## hexagonal Ru3Sc3Ge2B (P-62m, No. 189)
r2SCAN results
mean atomic volume: 14.8 Å^3/atom

## monoclinic NiPd2PtGe4 (Pm, No. 6), +4.5% axial strain along [001] at fixed cross-section
r2SCAN results
calculated VBM–CBM gap: 0.00 eV

## cubic Ge2SnTiO6 (Fm-3m, No. 225)
r2SCAN results
crystallographic density Dx: 5.546 g/cm3
mean nearest-neighbour distance: 2.107 Å
lattice parameter a: 7.875 Å
mean bond length between the Ge site and its 12 nearest neighbours: 2.785 Å

## monoclinic TiPb3O5 (P21, No. 4), temperature: 300 K
r2SCAN results
phonon frequency at which cumulative κ_lat reaches 50% of the total: 26 cm⁻¹
phonon frequency at which cumulative κ_lat reaches 90% of the total: 248 cm⁻¹

## triclinic BaGeB2Se6 (P1, No. 1)
r2SCAN results
remark: signs depend on the cell's orientation
d33 coefficient for second-harmonic generation: -7.60 pm/V
d31 coefficient for second-harmonic generation: -7.27 pm/V
d14 coefficient for second-harmonic generation: 6.09 pm/V
d32 coefficient for second-harmonic generation: 2.02 pm/V

## cubic AlRu2Sb (Fm-3m, No. 225)
r2SCAN results
optical absorption per unit volume of a small spherical particle in water between 400 and 700 nm: 12 μm²/μm³
optical absorption per unit volume of a small spherical particle in water between 700 and 1350 nm: 7.0 μm²/μm³

## cubic Al4SbAs3 (P-43m, No. 215), neutral Va_Sb defect, antimony chemical potential at its upper limit
r²SCAN+rVV10 results
formation energy before geometry optimization: 4.12 eV
total magnetic moment change ΔM: 1 μB

## MgSn3PbSe5 (Cm), +0.5% uniaxial strain along [001]
HSE06 results
calculated VBM–CBM gap: 0.41 eV